1. Pb11MgSn4Te16 (space group Cm, #8): HSEsol unit cell volume (Z = 2) 2075 Å³